First-principles data

LiEu3O4 (space group Pnma) by r2SCAN -> reflectivity at 450 nm 13 %, reflectivity at 550 nm 11 %, reflectivity at 633 nm 15 %, reflectivity at 650 nm 15 %
Cr23C6-type Sc2Ni21B6 by r2SCAN -> reflectivity at 450 nm 49 %, reflectivity at 550 nm 53 %, reflectivity at 633 nm 56 %, reflectivity at 650 nm 56 %
LiPd4HgP (space group P4/mmm) by r2SCAN -> reflectivity at 450 nm 49 %, reflectivity at 550 nm 57 %, reflectivity at 633 nm 61 %, reflectivity at 650 nm 61 %
TiCuGa2 (space group P4/mmm) by r2SCAN -> reflectivity at 450 nm 49 %, reflectivity at 550 nm 49 %, reflectivity at 633 nm 46 %, reflectivity at 650 nm 46 %
BaIr2In3 (space group Cmcm) by r2SCAN -> reflectivity at 450 nm 37 %, reflectivity at 550 nm 47 %, reflectivity at 633 nm 48 %, reflectivity at 650 nm 48 %
Mg2AuZn (space group P21/m) by r2SCAN -> reflectivity at 450 nm 72 %, reflectivity at 550 nm 74 %, reflectivity at 633 nm 74 %, reflectivity at 650 nm 74 %
Mg8CuZn4 (space group I4/m) by r2SCAN -> reflectivity at 450 nm 87 %, reflectivity at 550 nm 88 %, reflectivity at 633 nm 89 %, reflectivity at 650 nm 89 %
HfAgAu2 (space group Fm-3m) by r2SCAN -> reflectivity at 450 nm 41 %, reflectivity at 550 nm 41 %, reflectivity at 633 nm 67 %, reflectivity at 650 nm 71 %
CuZn2Ga (space group Cmcm) by r2SCAN -> reflectivity at 450 nm 75 %, reflectivity at 550 nm 74 %, reflectivity at 633 nm 70 %, reflectivity at 650 nm 69 %
ScRu2RhGa4 (space group R-3m) by r2SCAN -> reflectivity at 450 nm 53 %, reflectivity at 550 nm 51 %, reflectivity at 633 nm 51 %, reflectivity at 650 nm 52 %
TbMn6Sn6 (space group P6/mmm) by r2SCAN -> reflectivity at 450 nm 48 %, reflectivity at 550 nm 55 %, reflectivity at 633 nm 57 %, reflectivity at 650 nm 58 %
La2MgIn3 (space group Fmmm) by r2SCAN -> reflectivity at 450 nm 50 %, reflectivity at 550 nm 53 %, reflectivity at 633 nm 60 %, reflectivity at 650 nm 60 %
ThTl3 (space group Pm-3m) by r2SCAN -> reflectivity at 450 nm 54 %, reflectivity at 550 nm 70 %, reflectivity at 633 nm 72 %, reflectivity at 650 nm 73 %
Mg4NbPd5 (space group P4/mmm) by r2SCAN -> reflectivity at 450 nm 54 %, reflectivity at 550 nm 65 %, reflectivity at 633 nm 67 %, reflectivity at 650 nm 67 %
LaMg2Pd2Ga2 (space group R-3m) by r2SCAN -> reflectivity at 450 nm 46 %, reflectivity at 550 nm 41 %, reflectivity at 633 nm 57 %, reflectivity at 650 nm 60 %
Co5Zn2SiB2 (space group P4/mbm) by r2SCAN -> reflectivity at 450 nm 41 %, reflectivity at 550 nm 47 %, reflectivity at 633 nm 53 %, reflectivity at 650 nm 54 %
Hf10Ga3Sb3 (space group P-62m) by r2SCAN -> reflectivity at 450 nm 52 %, reflectivity at 550 nm 51 %, reflectivity at 633 nm 52 %, reflectivity at 650 nm 53 %
Hf2Pd3 (space group C2/m) by r2SCAN -> reflectivity at 450 nm 39 %, reflectivity at 550 nm 37 %, reflectivity at 633 nm 41 %, reflectivity at 650 nm 41 %
Ca2Pd2As (space group Immm) by r2SCAN -> reflectivity at 450 nm 41 %, reflectivity at 550 nm 51 %, reflectivity at 633 nm 52 %, reflectivity at 650 nm 51 %
Ba3Cu2Al9 (space group Immm) by r2SCAN -> reflectivity at 450 nm 61 %, reflectivity at 550 nm 59 %, reflectivity at 633 nm 57 %, reflectivity at 650 nm 57 %
V3WRu2 (space group P4/mmm) by r2SCAN -> reflectivity at 450 nm 61 %, reflectivity at 550 nm 60 %, reflectivity at 633 nm 59 %, reflectivity at 650 nm 59 %
Ni2Pt (space group Immm) by r2SCAN -> reflectivity at 450 nm 69 %, reflectivity at 550 nm 69 %, reflectivity at 633 nm 72 %, reflectivity at 650 nm 72 %
LaPdAl (space group Pnma) by r2SCAN -> reflectivity at 450 nm 52 %, reflectivity at 550 nm 54 %, reflectivity at 633 nm 55 %, reflectivity at 650 nm 56 %
ScFe4P2 (space group P42/mnm) by r2SCAN -> reflectivity at 450 nm 50 %, reflectivity at 550 nm 47 %, reflectivity at 633 nm 53 %, reflectivity at 650 nm 54 %